crystal  space group  method  avg. Bader vol. (Ta) [Å³]  avg. Bader vol. (Nb) [Å³]  avg. Bader vol. (Se) [Å³]  avg. Bader vol. (S) [Å³]
monoclinic TaNb$_{2}$Se$_{4}$S$_{2}$  Cm  r2SCAN+rVV10  13.1  13.6  26.2  24.2